Zr<sub>8</sub>Zn<sub>4</sub>InGa<sub>3</sub> (space group Immm), (010) biaxial strain, ε = -1.5% by r²SCAN → longest distance from Zr to its first shell of neighbours 3.117 Å, strain normal to the (010) plane 1.864 %
Ni2ZrTi (space group C2/m), at 2.5 GPa by r²SCAN → longest distance from Zr to its first shell of neighbours 2.681 Å, change in volume -1.591 %